Simulation summary

r2SCAN+U run on YbVO3 in P-1 finished: total DOS at the Fermi energy calculated with SOC = 0.67 per eV per atom
r2SCAN+SOC run on Ca2Sb2S5 in P21/c finished: intrinsic thermopower at 900 K = -276 uV/K
r2SCAN+rVV10 run on CdHgS2 in Pmn21, orthorhombic finished: G-modulus = 14.5 GPa, E-modulus = 40.3 GPa, Poisson ratio = 0.39, ρ = 6.18 g/cm³, bulk modulus = 62.2 GPa, AU = 0.25
PET-OMat-S (machine-learned potential) run on AuPt4Hf5 in P4/mmm, tetragonal finished: mean atomic volume = 18.7 Å³ per atom